First-principles data

- CdCSe3 (space group R-3c, rhombohedral): PBEsol mean atomic volume 23 A^3/atom
- AlSiP3 (space group Pnma, orthorhombic): r²SCAN four-phonon scattering fraction for heat-carrying modes at 300 K from the Boltzmann transport equation with r2SCAN 6 %
- YAu (space group Pm-3m), on the lattice of YCu: PBEsol near-Fermi-level density of states (DOS, window half-width ≈ 0.2 eV) 0.630 states/eV per atom, mean Fermi speed 6.281 10⁵ m/s, isotropic shear modulus μ (Hill approximation) 40.29 GPa, Young's modulus (Voigt–Reuss–Hill average) 111.0 GPa, C11 183.1 GPa, C12 133.9 GPa
- hexagonal La2O2S (space group P-3m1): r²SCAN+rVV10 crystal density 5.78 g/cm^3, formation energy ΔE_cp relative to the most competing phases -117 meV atom⁻¹, cohesive energy per atom 6.95 eV per atom [measured: density = 5.81 g/cm³ (hexagonal)]